GGA-PBEsol run on ZrNb2Mo3Co7 (space group No. 160) (remark: another spin order may be lower) finished: net moment per formula unit = 0.79 μB
LDA run on cubic Sr2NiMoO6 (remark: other calculations of this phase find no net moment) finished: total spin moment per formula unit = 2.0 μB
r²SCAN+rVV10 run on Cs2ReO2Cl4 (space group I4/mmm) finished: net magnetic moment = 0.00 μB per formula unit
r²SCAN+U run on CuMnInO3 (space group No. 160) finished: net moment per formula unit = 0.00 μB
GGA-PBE run on BaBr2 (space group No. 164) finished: total spin moment = 0.00 μB per formula unit
r²SCAN run on SiPS (space group No. 62) finished: net moment per formula unit = 0.00 μB
revTPSS run on MoAg55Al8 (space group No. 123) finished: total magnetic moment = 0.00 μB per formula unit
HSE run on K2FeGe3Se8 (space group P21) finished: total magnetic moment = 0.00 μB per formula unit
GGA-PBEsol run on Hf3Fe3Pb2Ge (space group No. 174) (remark: another spin order may be lower) finished: magnetic moment = 4.45 μB per formula unit
r²SCAN+rVV10 run on Na4SnS4 (space group No. 114) finished: net moment = 0.00 μB/formula unit
r²SCAN run on CaZr5C3 (space group No. 123) finished: net moment per formula unit = 0.00 μB
HSE run on hexagonal perovskite Ba5Nb4O15 finished: net moment per formula unit = 0.00 μB